DFT results

1. Li2Ge4Sb5As [Cm]: r²SCAN+SOC volume of the conventional unit cell 677.4 Å³, number of formula units Z 2
2. CuTaWO7 [P-1]: r²SCAN+rVV10 unit cell volume 923.2 Å³, number of atoms in the cell 80, volume per atom 11.54 Å³
3. platinum diarsenide (PtAs2) [Pa-3]: rVV10 unit-cell volume 231.4 Å³, number of atoms in the cell 12
4. KNaMgP [P4/nmm]: r²SCAN+rVV10 unit cell volume (Z = 2) 222.5 Å³